Computed values

Ag6AuIn (space group P-6m2); DFT (r2SCAN); states at the Fermi level per eV per atom of its element (Ag 4d) 0.039; states at the Fermi level per eV per atom of its element (Au 5d) 0.061; states at the Fermi level per eV per atom of its element (In 5s) 0.076; states at the Fermi level per eV per atom of its element (In 5p) 0.52